DFT results

When SmYO2F2 (#160) is calculated with DFT-HSE06 (remark: another spin order may be lower), the total spin moment is 5.00 μB per formula unit.
When MnSiSb2 (#156) is calculated with DFT (LDA) (remark: another spin order may be lower), the magnetic moment per formula unit is 3.68 μB.